DFT results

| Compound | Space group | System | Functional | Remark | Result |
|---|---|---|---|---|---|
| Lu<sub>2</sub>Hf<sub>2</sub>O<sub>7</sub> | C2/m, no. 12 | (110)-oriented surface | r2SCAN | - | E<sub>surf</sub> 1.35 J/m2 |
| Pt(111) coating on ZrSiO<sub>4</sub>(101) | - | - | r²SCAN+rVV10 | this method failed a lab check: a work of adhesion's change between two substrates | work of separation 1.14 J/m2; adhesion work (no more than twice the surface energy of the metal) 1.14 J/m2; Young–Dupré contact angle 117 degrees |
| PbZr3O7 | P21/m | - | r2SCAN | - | electron effective mass m* 1.30 mₑ |
| Mn<sub>3</sub>O(PO<sub>4</sub>)<sub>3</sub> | P2<sub>1</sub>/m, no. 11 | (100)-oriented surface, top layer O, then MnO<sub>2</sub> | r2SCAN | - | sphere-integrated magnetisation of the outermost manganese atoms 3.09 μB |
| MgCdZnS<sub>3</sub> | C2, no. 5 | Cd-site Al, 1/5 substitution | r2SCAN | - | theoretical largest gap near E<sub>F</sub> 2.592 eV; theoretical HOMO-LUMO energy gap ΔE<sub>HL</sub> 0.000 eV |
| RuNi<sub>3</sub>Si<sub>4</sub> | R3, no. 146 | neutral Ni-on-Si antisite (next to 5 Ni, 2 Ru and 6 Si), supercell size: 32 atoms, reference: pure elements | HSE06 | doubtful: it includes the strain energy of another functional's geometry | ΔE<sub>f</sub> -0.03 eV |
| Ca(BH4)2 | P42/m | - | r2SCAN | - | bulk modulus B<sub>0</sub> 20 GPa |
| PrBr<sub>3</sub> | P6<sub>3</sub>/m, no. 176 | - | r²SCAN+rVV10 | - | electron eff. mass (ab plane) 1.4 mₑ; effective electron mass in the c direction 1.1 mₑ |
| CuAl2-type FeSn<sub>2</sub> | - | (101)-oriented surface, top layer Sn, then Fe | r2SCAN | - | E<sub>surf</sub> 0.75 J/m2 |
| Li<sub>7</sub>NbO<sub>6</sub> | R3, no. 146 | mobile electrons | HSE06 + SOC | - | maximum S²σ/τ at 300 K 20 ×10¹⁰ W/(m K² s); maximum S²σ/τ at 600 K 25 ×10¹⁰ W/(m K² s); maximum S²σ/τ at 900 K 25 ×10¹⁰ W/(m K² s) |
| KIrPtGe<sub>2</sub> | I-4m2, no. 119 | - | r2SCAN | - | absorption cross section per unit volume of a small sphere in water from 400 to 700 nm 15 μm²/μm³; absorption cross section per unit volume of a small sphere in water from 700 to 1350 nm 4.6 μm²/μm³ |
| Dy5B2C5 | P4/ncc | - | r2SCAN | metallic, and in good metals electrons carry most of the heat | Pugh's ratio B/G 1.53; P-wave velocity V<sub>P</sub> 5.16 km s⁻¹; transverse speed of sound 3.05 km s⁻¹; mean sound velocity v<sub>m</sub> 3.38 km s⁻¹; characteristic Debye temperature Θ 410 K; theoretical minimum κ<sub>L</sub> 1.0 W/mK |